Computed values

According to r2SCAN meta-GGA, MgMn$_{2}$F$_{6}$ [No. 12] has a M$_{tot}$ per f.u. of 5.00 Bohr magnetons.
According to r²SCAN+rVV10, YInSe$_{2}$ [No. 166] has a net moment per formula unit of 0.00 μB.
At the r2SCAN meta-GGA level, Pb2Ta2O7 [C2] shows a net moment per formula unit of 0.00 μB.
According to DFT-LDA, Co$_{3}$InN [No. 221] has a total spin moment per formula unit of 2.19 μB.
According to r2SCAN meta-GGA, Nd$_{3}$FeSn [No. 221] (remark: doubtful; another spin order may be lower) has a magnetic moment of 9.84 μB/formula unit.
At the r2SCAN meta-GGA level, Cs$_{2}$ZrAs$_{2}$ [No. 72] shows a net magnetic moment of 0.00 μB/formula unit.
According to r²SCAN+rVV10, Lu$_{2}$Al [No. 194] has a magnetic moment of 0.00 μB per formula unit.
At the r²SCAN+rVV10 level, MnGeS$_{4}$ [No. 12] (remark: other calculations of this phase find no net moment) shows a total magnetic moment per formula unit of 2.93 μB.
According to rev-vdW-DF2, Ag$_{2}$SeO$_{3}$ (silver selenite) [No. 157] has a magnetic moment per formula unit of 0.00 μB.
According to r²SCAN+rVV10, HgAu$_{2}$Se$_{2}$ [No. 11] has a magnetic moment per formula unit of 0.00 μB.
At the r2SCAN meta-GGA level, CsK4F5 [I4/m] shows a net moment of 0.00 μB/formula unit.
According to r2SCAN meta-GGA, Hf2CuGa3 [Cm] has a total spin moment per formula unit of 0.00 μB.
According to r²SCAN+rVV10, KNa$_{2}$ErI$_{6}$ [No. 5] (remark: 4f moments left out) has a magnetic moment of 0.00 μB/formula unit.
According to r²SCAN+rVV10, 2H-vanadium disulfide (remark: other calculations of this phase find no net moment) has a net magnetic moment of 0.95 μB/formula unit.
According to r2SCAN meta-GGA, Ca3Y2NpN6 [C2/m] has a net moment of 0.00 μB/formula unit.
According to r2SCAN meta-GGA, Hf2ZrN2 [P-3c1] has a total spin moment per formula unit of 0.00 μB.